Simulation summary

Task: estimate the PBE result for HgS3Si (F222, no. 22).
Answer: unit cell volume 1578 Å³ and number of atoms in the cell 40

Q: What does LDA give for Ca2SnTe3 (calcium tin telluride) (Immm, no. 71)?
A: The unit cell volume is 364.2 Å³ and the number of atoms in the cell is 12.